First-principles data

r2SCAN meta-GGA run on double perovskite UZnSr₂O₆ finished: rms displacement at 298 K (Sr, a) = 0.090 Å, rms displacement at 298 K (Sr, b) = 0.094 Å, rms displacement at 298 K (Sr, c) = 0.089 Å, rms displacement at 298 K (Zn, a) = 0.082 Å, rms displacement at 298 K (Zn, b) = 0.081 Å, rms displacement at 298 K (Zn, c) = 0.079 Å
r2SCAN meta-GGA run on Al₂Ga₂Nd (space group I4/mmm) finished: rms displacement at 298 K (Nd, c) = 0.095 Å, rms displacement at 298 K (Nd, perpendicular to c) = 0.090 Å, rms displacement at 298 K (Ga, c) = 0.094 Å, rms displacement at 298 K (Ga, perpendicular to c) = 0.094 Å, rms displacement at 298 K (Al, c) = 0.098 Å, rms displacement at 298 K (Al, perpendicular to c) = 0.098 Å
r2SCAN meta-GGA run on NiMg₂La (space group Cmcm) finished: rms displacement at 298 K (Ni, a) = 0.124 Å, rms displacement at 298 K (Ni, b) = 0.136 Å, rms displacement at 298 K (Ni, c) = 0.109 Å
r2SCAN+rVV10 run on Sr₄BaS₅ (space group Immm) finished: rms displacement at 298 K (Ba, a) = 0.093 Å, rms displacement at 298 K (Ba, b) = 0.085 Å, rms displacement at 298 K (Ba, c) = 0.093 Å, rms displacement at 298 K (Sr, a) = 0.091 Å, rms displacement at 298 K (Sr, b) = 0.095 Å, rms displacement at 298 K (Sr, c) = 0.091 Å
r2SCAN+rVV10 run on ZrGeTe₄ (space group Cmc2₁) finished: rms displacement at 298 K (Te, a) = 0.104 Å, rms displacement at 298 K (Te, b) = 0.111 Å, rms displacement at 298 K (Te, c) = 0.105 Å
r2SCAN meta-GGA run on SrCaO₄ (space group C2) finished: rms displacement at 298 K (Sr, a) = 0.080 Å, rms displacement at 298 K (Sr, b) = 0.081 Å, rms displacement at 298 K (Sr, c) = 0.082 Å, rms displacement at 298 K (Ca, a) = 0.088 Å, rms displacement at 298 K (Ca, b) = 0.083 Å, rms displacement at 298 K (Ca, c) = 0.084 Å
r2SCAN meta-GGA run on Sr2LuRuO6 (space group P21/c) finished: rms displacement at 298 K (Sr, a) = 0.085 Å, rms displacement at 298 K (Sr, b) = 0.089 Å, rms displacement at 298 K (Sr, c) = 0.086 Å, rms displacement at 298 K (Lu, a) = 0.060 Å, rms displacement at 298 K (Lu, b) = 0.059 Å, rms displacement at 298 K (Lu, c) = 0.061 Å
r2SCAN meta-GGA run on Cu₃Ag₃P₂S₈ (space group P1) finished: rms displacement at 298 K (P, a) = 0.088 Å, rms displacement at 298 K (P, b) = 0.092 Å, rms displacement at 298 K (P, c) = 0.091 Å, rms displacement at 298 K (S, a) = 0.105 Å, rms displacement at 298 K (S, b) = 0.117 Å, rms displacement at 298 K (S, c) = 0.109 Å
r2SCAN meta-GGA run on Sn₂Co₃CuS₈ (space group Imm2) finished: rms displacement at 298 K (Sn, a) = 0.085 Å, rms displacement at 298 K (Sn, b) = 0.075 Å, rms displacement at 298 K (Sn, c) = 0.078 Å, rms displacement at 298 K (S, a) = 0.077 Å, rms displacement at 298 K (S, b) = 0.080 Å, rms displacement at 298 K (S, c) = 0.076 Å
r2SCAN meta-GGA run on Sn₂Rh (space group Cmce) finished: rms displacement at 298 K (Rh, a) = 0.072 Å, rms displacement at 298 K (Rh, b) = 0.079 Å, rms displacement at 298 K (Rh, c) = 0.079 Å, rms displacement at 298 K (Sn, a) = 0.082 Å, rms displacement at 298 K (Sn, b) = 0.078 Å, rms displacement at 298 K (Sn, c) = 0.078 Å
r2SCAN+U run on SnMnMgO₄ (space group Imma) finished: rms displacement at 298 K (Sn, a) = 0.067 Å, rms displacement at 298 K (Sn, b) = 0.054 Å, rms displacement at 298 K (Sn, c) = 0.061 Å, rms displacement at 298 K (O, a) = 0.078 Å, rms displacement at 298 K (O, b) = 0.073 Å, rms displacement at 298 K (O, c) = 0.074 Å
r2SCAN meta-GGA run on ZnTiTeO6 (space group P-31c) finished: rms displacement at 298 K (Zn, c) = 0.093 Å, rms displacement at 298 K (Zn, perpendicular to c) = 0.096 Å, rms displacement at 298 K (Ti, c) = 0.096 Å, rms displacement at 298 K (Ti, perpendicular to c) = 0.067 Å, rms displacement at 298 K (Te, c) = 0.069 Å, rms displacement at 298 K (Te, perpendicular to c) = 0.061 Å
r2SCAN+rVV10 run on KLiTiSe3 (space group C2/c) finished: rms displacement at 298 K (Ti, a) = 0.123 Å, rms displacement at 298 K (Ti, b) = 0.110 Å, rms displacement at 298 K (Ti, c) = 0.106 Å, rms displacement at 298 K (Se, a) = 0.129 Å, rms displacement at 298 K (Se, b) = 0.138 Å, rms displacement at 298 K (Se, c) = 0.122 Å
r2SCAN+U run on Ni₂MgO₄ (space group I4₁/a) finished: rms displacement at 298 K (Mg, c) = 0.071 Å, rms displacement at 298 K (Mg, perpendicular to c) = 0.072 Å, rms displacement at 298 K (Ni, c) = 0.057 Å, rms displacement at 298 K (Ni, perpendicular to c) = 0.059 Å, rms displacement at 298 K (O, c) = 0.071 Å, rms displacement at 298 K (O, perpendicular to c) = 0.073 Å
r2SCAN+U run on Ni₃CdCs₄F₁₂ (space group R3̄m) finished: rms displacement at 298 K (F, c) = 0.116 Å, rms displacement at 298 K (F, perpendicular to c) = 0.119 Å
r2SCAN meta-GGA run on LiBiPd2O4 (space group P4/nmm) finished: rms displacement at 298 K (O, c) = 0.093 Å, rms displacement at 298 K (O, perpendicular to c) = 0.082 Å
r2SCAN meta-GGA run on La₄O₄Se₂S (space group Amm2) finished: rms displacement at 298 K (La, a) = 0.080 Å, rms displacement at 298 K (La, b) = 0.071 Å, rms displacement at 298 K (La, c) = 0.081 Å, rms displacement at 298 K (O, a) = 0.085 Å, rms displacement at 298 K (O, b) = 0.079 Å, rms displacement at 298 K (O, c) = 0.097 Å
r2SCAN meta-GGA run on SrAl₂P₂O₈F₂ (space group P2₁2₁2₁) finished: rms displacement at 298 K (Sr, a) = 0.147 Å, rms displacement at 298 K (Sr, b) = 0.081 Å, rms displacement at 298 K (Sr, c) = 0.077 Å, rms displacement at 298 K (Al, a) = 0.061 Å, rms displacement at 298 K (Al, b) = 0.063 Å, rms displacement at 298 K (Al, c) = 0.064 Å
r2SCAN+rVV10 run on Ba2FeSbS5 (space group Pnma) finished: rms displacement at 298 K (Sb, a) = 0.107 Å, rms displacement at 298 K (Sb, b) = 0.115 Å, rms displacement at 298 K (Sb, c) = 0.111 Å, rms displacement at 298 K (S, a) = 0.111 Å, rms displacement at 298 K (S, b) = 0.112 Å, rms displacement at 298 K (S, c) = 0.113 Å
r2SCAN meta-GGA run on AlRuO4 (space group P21/c) finished: rms displacement at 298 K (O, a) = 0.065 Å, rms displacement at 298 K (O, b) = 0.067 Å, rms displacement at 298 K (O, c) = 0.065 Å
r2SCAN meta-GGA run on SnBeAsP (space group I2₁2₁2₁) finished: rms displacement at 298 K (As, a) = 0.083 Å, rms displacement at 298 K (As, b) = 0.082 Å, rms displacement at 298 K (As, c) = 0.082 Å, rms displacement at 298 K (P, a) = 0.082 Å, rms displacement at 298 K (P, b) = 0.083 Å, rms displacement at 298 K (P, c) = 0.083 Å
r2SCAN+U run on V₂ZrScO₆ (space group P1) finished: rms displacement at 298 K (Sc, a) = 0.063 Å, rms displacement at 298 K (Sc, b) = 0.063 Å, rms displacement at 298 K (Sc, c) = 0.065 Å, rms displacement at 298 K (Zr, a) = 0.063 Å, rms displacement at 298 K (Zr, b) = 0.063 Å, rms displacement at 298 K (Zr, c) = 0.060 Å
r2SCAN meta-GGA run on Ca3CuRhO6 (space group C2/c) finished: rms displacement at 298 K (Ca, a) = 0.081 Å, rms displacement at 298 K (Ca, b) = 0.082 Å, rms displacement at 298 K (Ca, c) = 0.079 Å, rms displacement at 298 K (Cu, a) = 0.071 Å, rms displacement at 298 K (Cu, b) = 0.092 Å, rms displacement at 298 K (Cu, c) = 0.069 Å
r2SCAN meta-GGA run on Mg2ZnTeO6 (space group R3) finished: rms displacement at 298 K (O, c) = 0.078 Å, rms displacement at 298 K (O, perpendicular to c) = 0.072 Å
r2SCAN+U run on SnCrO₄ (space group P2₁/c) finished: rms displacement at 298 K (O, a) = 0.073 Å, rms displacement at 298 K (O, b) = 0.073 Å, rms displacement at 298 K (O, c) = 0.071 Å
r2SCAN meta-GGA run on CuEr₂B₄O₁₀ (space group P2₁/c) finished: rms displacement at 298 K (B, a) = 0.058 Å, rms displacement at 298 K (B, b) = 0.062 Å, rms displacement at 298 K (B, c) = 0.058 Å, rms displacement at 298 K (O, a) = 0.063 Å, rms displacement at 298 K (O, b) = 0.069 Å, rms displacement at 298 K (O, c) = 0.063 Å
r2SCAN meta-GGA run on YMoN3 (space group Pmc21) finished: rms displacement at 298 K (Y, a) = 0.066 Å, rms displacement at 298 K (Y, b) = 0.071 Å, rms displacement at 298 K (Y, c) = 0.073 Å, rms displacement at 298 K (Mo, a) = 0.052 Å, rms displacement at 298 K (Mo, b) = 0.056 Å, rms displacement at 298 K (Mo, c) = 0.075 Å
r2SCAN meta-GGA run on In₂CdGeN₄ (space group I4̄2m) finished: rms displacement at 298 K (Cd, c) = 0.091 Å, rms displacement at 298 K (Cd, perpendicular to c) = 0.079 Å, rms displacement at 298 K (In, c) = 0.075 Å, rms displacement at 298 K (In, perpendicular to c) = 0.069 Å, rms displacement at 298 K (Ge, c) = 0.063 Å, rms displacement at 298 K (Ge, perpendicular to c) = 0.062 Å
r2SCAN meta-GGA run on Sm₄O₄Se₃ (space group Amm2) finished: rms displacement at 298 K (Se, a) = 0.119 Å, rms displacement at 298 K (Se, b) = 0.092 Å, rms displacement at 298 K (Se, c) = 0.089 Å
r2SCAN+U run on WInO₄ (space group Cmmm) finished: rms displacement at 298 K (In, a) = 0.068 Å, rms displacement at 298 K (In, b) = 0.060 Å, rms displacement at 298 K (In, c) = 0.056 Å, rms displacement at 298 K (W, a) = 0.053 Å, rms displacement at 298 K (W, b) = 0.058 Å, rms displacement at 298 K (W, c) = 0.055 Å
r2SCAN meta-GGA run on Ca3Al3N5 (space group P-1) finished: rms displacement at 298 K (Ca, a) = 0.090 Å, rms displacement at 298 K (Ca, b) = 0.094 Å, rms displacement at 298 K (Ca, c) = 0.080 Å, rms displacement at 298 K (Al, a) = 0.062 Å, rms displacement at 298 K (Al, b) = 0.067 Å, rms displacement at 298 K (Al, c) = 0.063 Å
r2SCAN meta-GGA run on orthorhombic TiNiSi (space group Pnma) finished: rms displacement at 298 K (Si, a) = 0.062 Å, rms displacement at 298 K (Si, b) = 0.060 Å, rms displacement at 298 K (Si, c) = 0.066 Å